* Cs2Ag2SnTe2S2 (C2/c, no. 15): r2SCAN+rVV10 volume of the conventional unit cell 1165 Å³, number of atoms in the cell 36
* NaCdBi (P-62m, no. 189): r2SCAN volume of the conventional unit cell (9 atoms) 253.9 Å³
* SrLa2GeN4 (Cmcm, no. 63): r2SCAN volume of the conventional unit cell 550.4 Å³, number of atoms in the cell 32
* Na2LiAgF6 (Fm-3m, no. 225): r2SCAN volume of the conventional unit cell (Z = 4) 505.6 Å³
* AuCu5 (Cmmm, no. 65): EAM (force field) volume of the conventional unit cell 150.8 Å³, number of atoms in the cell 12
* WSTe (R3m, no. 160): PET-OMAD-S+D3(BJ) (machine-learned potential) volume of the conventional unit cell (hexagonal axes, 9 atoms) 174.4 Å³, volume per atom 19.38 Å³
* TaMoIr2 (P4/mmm, no. 123): r2SCAN volume of the conventional unit cell (Z = 1) 61.08 Å³
* MoP (P-6m2): r2SCAN volume of the conventional unit cell (2 atoms) 28.94 Å³, volume per atom 14.47 Å³
* NbWTe4 (Cm, no. 8): LDA volume of the conventional unit cell 299.2 Å³, number of atoms in the cell 12, volume per atom 24.94 Å³
* GaAlSb2 (R3m, no. 160): HSE12s volume of the conventional unit cell (hexagonal axes, 24 atoms) 698.3 Å³
* MgGaRhO4 (Imma, no. 74): r2SCAN volume of the conventional unit cell (28 atoms) 292.3 Å³
* Ba2OBr2 (Ibam, no. 72): r2SCAN+rVV10 volume of the conventional unit cell (20 atoms) 619.2 Å³
* half-Heusler lanthanum platinum bismuthide: PBE volume of the conventional unit cell 338.3 Å³, number of atoms in the cell 12
* ScMgPd2 (Fm-3m): r2SCAN volume of the conventional unit cell 269.8 Å³, number of formula units Z 4, volume per atom 16.86 Å³
* In2GaAsSb2 (Pmn2_1, no. 31): r2SCAN volume of the conventional unit cell (12 atoms) 369.2 Å³
* Mn2Zr2CSi2 (I4/mmm, no. 139): PBEsol volume of the conventional unit cell (Z = 2) 190.3 Å³, volume per atom 13.59 Å³
* Mn2FeInC (P4/mmm, no. 123): r2SCAN volume of the conventional unit cell (5 atoms) 65.40 Å³, volume per atom 13.08 Å³
* SrCaFe2O6 (Pmn2_1, no. 31): r2SCAN volume of the conventional unit cell 218.2 Å³, number of formula units Z 2
* MgS (magnesium sulphide) (P4_2/mnm, no. 136): PET-OMAD-S+D3(BJ) (machine-learned potential) volume of the conventional unit cell (Z = 4) 181.5 Å³
* MgCu2-type ZrFe2: PBEsol volume of the conventional unit cell (24 atoms) 331.1 Å³
* Lu3Pt2NiBi3 (Imm2, no. 44): PBE volume of the conventional unit cell (Z = 2) 434.9 Å³, volume per atom 24.16 Å³
* CoCN2 (cobalt carbodiimide) (P6_3/mmc, no. 194): PET-OMat-S (machine-learned potential) volume of the conventional unit cell 72.71 Å³, number of atoms in the cell 8
* CaCuN (P63/mmc): PET-MAD-S 1.6 (machine-learned potential) volume of the conventional unit cell 80.30 Å³, number of atoms in the cell 6, volume per atom 13.38 Å³
* CaPdO(AsO4) (P-1, no. 2): r2SCAN volume of the conventional unit cell (16 atoms) 202.1 Å³